Simulation summary

Calculations on monoclinic AgCuSnTe3 (P2_1/m, monoclinic) with DFT (r2SCAN) yield a theoretical bandgap of 0.0 eV.
Calculations on monoclinic Sc4Ta2Ga3C3 (C2/c, monoclinic) with DFT (r2SCAN) yield a worst-axis ρ0λ of 71.0 ×10⁻¹⁶ Ω m².
With r2SCAN on a learned potential's paths, we obtain for diffusion of interstitial Zn in tetragonal Zn3BeS4 (I-42m, tetragonal) (ion charge: 2, path: the easiest) an activation barrier for hopping of 0.63 eV.
With r2SCAN+U, we obtain for MgCrF6 (R-3) (at 300 K) a κL along a in a single 100 nm grain of 4.8 W/m-K, a κL ∥ b (within one 100 nm grain) of 4.8 W/m-K and a single-grain lattice thermal conductivity κl (c axis, 100 nm grain) of 6.2 W/m-K.
With r2SCAN+U+rVV10, we obtain for trigonal K3AgCo2Cl8 (P-3m1, trigonal) an electron density-of-states effective mass of 5.4 m0, an effective density of states in the conduction band at 300 K of 3.2e+20 per cm³, an energy difference from the first conduction band to the next with the same spin of 0.09 eV, an effective mass (holes) of 3.0 m0, a DOS effective mass m*_DOS (holes) of 5.3 m0 and a NV (300 K) of 3e+20 per cm³.
Calculations on Tl2NpI4Br2 (C2/m) with r2SCAN+rVV10 yield a formation energy relative to the convex hull of 31 meV/atom, an E_coh of 3.14 eV atom⁻¹, a crystallographic density Dx of 6.21 g/cm³ and a formation enthalpy with spin-orbit coupling of -1.046 eV atom⁻¹.
Calculations on orthorhombic Ca2Zn5Ga (Cmcm, orthorhombic) with DFT (r2SCAN) yield a C_abs/V of a small sphere in water (400–700 nm) of 22 μm²/μm³ and a C_abs/V of a small sphere in water (700–1350 nm) of 3.6 μm²/μm³.
Calculations on V(110) deposited on LaScO3(010) with r2SCAN+rVV10 yield an interfacial distance of 1.28 Å.
With r2SCAN+U+rVV10, we obtain for Rb2KWCl8 (P-1) a formation energy relative to the convex hull of 83 meV/atom and a crystallographic density Dx of 3.14 g/cm³.
With DFT (r2SCAN), we obtain for Ti2MnNiIr2Ga2 (P-4m2) a volume magnetization μ0M of 0.27 T and a spin polarization P at the Fermi energy of 0.0 %.
Calculations on orthorhombic YTeBr (Pmmn, orthorhombic) with SOGGA11 yield an average electronic part of the relative permittivity of 5.359 and a long-wavelength index of refraction (isotropic average) of 2.315.
With DFT (PBEsol), we obtain for Sr2Ni2Si5Ge (Amm2) (remark: without LO-TO splitting) a maximum zone-center phonon frequency (no LO-TO splitting) of 358 cm⁻¹.
With r2SCAN with HSE06 band edges, we obtain for tetragonal K3Zn2F7 (I4/mmm, tetragonal) (remark: only lower bounds) an n-type doping limit below the CBM of 1.26 eV.
Calculations on ZrRu2Si (Fm-3m) (-3% uniaxial strain along [001]) with PET-MAD-S 1.6 (machine-learned potential) yield a ΔE vs. the undeformed cell of 18.48 meV/atom and a σ_uniaxial (tensile > 0) of -13.76 GPa.
Calculations on triclinic Li2TaNbO6 (P1, triclinic) with DFT (r2SCAN) yield a static relative permittivity of 14.
Calculations on Nb6RuIr (Pm-3) with DFT (r2SCAN) yield a plasma frequency of 4.71 eV, a root-mean-square Fermi velocity of 5.36 ×10⁵ m/s and a ρ0λ product of 12.5 ×10⁻¹⁶ Ω m².
With Boltzmann equation in r2SCAN+rVV10, we obtain for tetragonal CuZn2AlTe4 (I-42m, tetragonal) a Wigner coherence term as a fraction of the total lattice thermal conductivity at 300 K (r2SCAN, Boltzmann transport) of 0.84 %, a max-to-min anisotropy ratio of the phonon thermal conductivity at 300 K from r²SCAN BTE calculations of 1.03, a lattice contribution to the thermal conductivity along the least conducting axis at 300 K, calculated by solving the BTE with the r²SCAN functional of 12.28 W/m-K, a mean phonon Γ/ω at 300 K (r2SCAN BTE) of 1.00 % and an average κL at 300 K (BTE, r2SCAN) of 12.52 W/m-K.
Calculations on Ra2ScO3F (I4mm) with DFT (r2SCAN) yield an electron band mass of 0.49 m0.
Calculations on Sc_Mg in zincblende magnesium telluride with r2SCAN+rVV10 with HSE06 band edges yield a zero-phonon line for hole capture in charge state 0 of 2.46 eV, a lattice reorganization energy λ (h⁺ capture, initial q = 0) of 0.30 eV, a mean phonon energy ħω for hole capture at q = 0 of 25 meV, a Huang–Rhys factor S (lower bound, hole capture, q = 0) of 12.1, a crossing-point barrier for nonradiative multiphonon hole capture by the center in charge state 0 of 3.83 eV and an emission peak energy for radiative hole capture in charge state 0 of 2.16 eV.
With DFT (r2SCAN), we obtain for triclinic Rb2Pb4O7 (P-1, triclinic) a shear modulus of 18.8 GPa, an E of 48.7 GPa, a Poisson's ratio of 0.30, a crystallographic density Dx of 7.40 g/cm³, a B of 37.4 GPa and an A^U of 2.3.
With hybrid DFT (HSE06), we obtain for monoclinic C8H4O4Zn (P2_1/c, monoclinic) a theoretical minimum direct band gap of 4.76 eV and a theoretical band gap with SOC of 4.76 eV.
Calculations on orthorhombic TiVNb2O8 (Immm, orthorhombic) with AM05 (remark: doubtful: it includes the strain energy of another functional's geometry) yield a formation enthalpy of -2.6 eV atom⁻¹.
Calculations on Fm-3m Na2Te(110) on Pbcn CaNb2O6(010) with r2SCAN+rVV10 yield an ideal work of separation (W_sep) of 0.694 J m⁻², a smallest cross-interface atomic separation of 2.26 Å and an interface dipole of -1.09 eV.
With hybrid DFT (HSE06), we obtain for monoclinic Zn2TcBr8 (C2/m, monoclinic) a theoretical minimum direct band gap of 2.04 eV.